Computed values

When monoclinic F5PdPt [C2/c, No. 15] is calculated with DFT-r2SCAN (remark: has imaginary modes; without LO-TO splitting), the highest-frequency Γ mode without LO–TO splitting is 557 cm-1.